Computed values

With r²SCAN, we obtain for HfPbK₂Te₄ (P2/m) a unit cell volume (Z = 1) of 282.6 Å³.
Calculations on NbNaO₃ (Pm3̄m) with GGA-PBEsol yield a cell volume V (5 atoms) of 61.27 Å³.
With r2SCAN+rVV10, we obtain for Ta₃Sr₂Cs₃O₁₀ (I4/m) a unit-cell volume (Z = 4) of 1726 Å³.
Calculations on VBO4 (P3121) with r²SCAN yield a cell volume V (Z = 3) of 213.5 Å³ and a volume per atom of 11.86 Å³.
Calculations on B₄Sb₃P (P4̄3m) with MACE-MPA-0 (machine-learned potential) yield a unit-cell volume (8 atoms) of 133.4 Å³ and a volume per atom of 16.68 Å³.
With r2SCAN+rVV10, we obtain for PaTlCs₂S₄ (P2/m) a volume of the unit cell (8 atoms) of 255.5 Å³.
With HSEsol, we obtain for chalcopyrite CdSiAs₂ a unit cell volume (16 atoms) of 373.3 Å³ and a volume per atom of 23.33 Å³.
Calculations on SnSi₃Ge₄ (P4̄m2) with MACE-MPA-0 (machine-learned potential) yield a volume of the conventional unit cell of 186.6 Å³, a number of formula units Z of 1 and a volume per atom of 23.33 Å³.